Simulation summary

* Na2Mn3Te3O16 (space group #5): PBE+U (remark: another spin order may be lower) total spin moment 9.00 μB/formula unit
* Ti2FeIr2CoAl2 (space group #115): HSE06 (remark: other calculations of this phase find no net moment) total spin moment 1.00 μB/formula unit
* TaMnB3 (space group Cmcm): r²SCAN total spin moment 0.00 μB/formula unit
* FeGe2V2O8 (space group #14): r²SCAN total spin moment 0.00 μB/formula unit
* NiHPO4·3H2O (space group #1): r2SCAN+U+rVV10 (remark: the magnetic order is undecided) total spin moment 2.00 μB/formula unit
* SrMoO3 (space group P4/mmm): r2SCAN+U total spin moment 0.00 μB/formula unit
* MgLa2FeO6 (space group #12): WC (remark: other calculations of this phase find no net moment) total spin moment 2.0 μB/formula unit
* BaIrAs (space group #198): r²SCAN total spin moment 0.00 μB/formula unit
* TaCo2Al (space group #225): r²SCAN total spin moment 2.0 μB/formula unit
* MgNd2Ni2 (space group #127): HSE06 (remark: other calculations of this phase find no net moment) total spin moment 6.42 μB/formula unit
* Rb2LiInF6 (space group Fm-3m): r²SCAN total spin moment 0.00 μB/formula unit
* Ti5NiAs2 (space group #140): PBE total spin moment 0.00 μB/formula unit
* AgAuF6 (space group P42/mcm): r2SCAN+rVV10 total spin moment 0.00 μB/formula unit
* ScCo2Ag (space group #123): PBEsol (remark: another spin order may be lower) total spin moment 1.71 μB/formula unit
* NaLaV2O6 (space group P4mm): r2SCAN+U total spin moment 0.00 μB/formula unit
* knebelite (MnFeSiO4): r2SCAN+U total spin moment 0.00 μB/formula unit